Computed values

Si2P2O (space group Cmc21) by PET-OMAD-S (machine-learned potential) → minimum optical phonon frequency ω_min at the Γ point (imaginary modes negative) 102.8 cm⁻¹, direction-averaged CLTE at 300 K -1.874 10⁻⁶/K, Gruneisen gamma at 300 K -0.074, isobaric heat capacity C_p at T = 300 K 94.90 J/(mol K), entropy (298.15 K) 96.15 J/(mol K)
KMgInSb2 (space group I-4m2), element: K by PBEsol, harmonic, at constant volume → PBEsol harmonic phonon heat capacity C_V at 298 K 121.0 J/(mol K)